Calculated properties

According to r2SCAN, Hf4CuAg in P4/mmm has a unit cell volume of 116.9 Å³, a number of atoms in the cell of 6 and a volume per atom of 19.49 Å³.
According to r²SCAN+D3(BJ), Bi2Se3 in Cm has a unit cell volume (10 atoms) of 293.0 Å³ and a volume per atom of 29.30 Å³.